First-principles data

orthorhombic PtNiGeSi (Pmc21, No. 26) | DFT (PBEsol) | cell volume 112.2 Å³ | number of formula units Z 2
GdBiSO2 (Cm) | DFT (PBEsol) | cell volume (Z = 4) 396.7 Å³
rhombohedral Rb4NiO3 (R3, No. 146) | r2SCAN meta-GGA | cell volume (hexagonal axes) 541.4 Å³ | number of formula units Z 3
trigonal cesium hexafluorostannate(IV) (Cs2SnF6) (P-3m1, No. 164) | r2SCAN meta-GGA | cell volume (9 atoms) 173.2 Å³ | volume per atom 19.25 Å³
cubic iron platinum (FePt) (Pm-3m, No. 221) | DFT (PBEsol) (remark: not the ground state) | cell volume (2 atoms) 27.52 Å³ | volume per atom 13.76 Å³
HfNb2MoC4 (C2/m) | PET-MAD-S 1.6 (machine-learned potential) | cell volume (16 atoms) 179.9 Å³
rhombohedral Hg4STe3 (R3m, No. 160) | PET-OMat-S (machine-learned potential) | cell volume (hexagonal axes) 825.5 Å³ | number of formula units Z 3
LuSF (P4/nmm) | r²SCANh | cell volume 91.80 Å³ | number of formula units Z 2
orthorhombic Y2Ni3Al9 (Cmcm, No. 63) | r2SCAN meta-GGA | cell volume (Z = 4) 879.2 Å³ | volume per atom 15.70 Å³
orthorhombic TiHf2NbO8 (Cmm2, No. 35) | DFT (PBEsol) | cell volume (24 atoms) 282.0 Å³
orthorhombic K2MgTe2 (Ibam, No. 72) | r2SCAN meta-GGA | cell volume 757.0 Å³ | number of formula units Z 4
tetragonal Na2ClBr (P4/mmm, No. 123) | r²SCANh | cell volume 95.42 Å³ | number of formula units Z 1
monoclinic In3BAs4 (Cm, No. 8) | AM05 | cell volume (Z = 2) 385.8 Å³ | volume per atom 24.11 Å³
trigonal BaZrAs2O8 (P-3, No. 147) | DFT-LDA | cell volume 179.7 Å³ | number of formula units Z 1
cubic PbVO3 (Pm-3m) | AM05+U | cell volume 58.42 Å³ | number of atoms in the cell 5
trigonal Sc3As2Se (P-3m1, No. 164) | DFT (PBEsol) | cell volume (Z = 1) 118.9 Å³
hexagonal Li2Ca2PAs (P-6m2, No. 187) | r2SCAN meta-GGA | cell volume 119.8 Å³ | number of formula units Z 1
Fe4CoAl5 (P4/mmm) | EAM (force field) | cell volume (Z = 1) 133.3 Å³
monoclinic Tl2Ge3Br8 (C2/m, No. 12) | r²SCAN+rVV10 | cell volume 864.0 Å³ | number of atoms in the cell 26 | volume per atom 33.23 Å³
tetragonal CuHg3O4 (P-4, No. 81) | r²SCAN+U | cell volume (32 atoms) 468.2 Å³
orthorhombic Rh3Ru4Ti (Pmm2, No. 25) | PET-OMat-S (machine-learned potential) | cell volume (8 atoms) 112.5 Å³ | volume per atom 14.06 Å³
orthorhombic neodymium oxide bromide (NdOBr) (Cmme, No. 67) | DFT (PBEsol) | cell volume (Z = 4) 236.6 Å³
triclinic Ba2YAlSe5 (P-1, No. 2) | r²SCAN+rVV10 | cell volume 525.1 Å³ | number of formula units Z 2
trigonal ordered Na1.5Li1.5Sb (P3m1, No. 156) | PET-MAD-S 1.6 (machine-learned potential) | cell volume (8 atoms) 196.4 Å³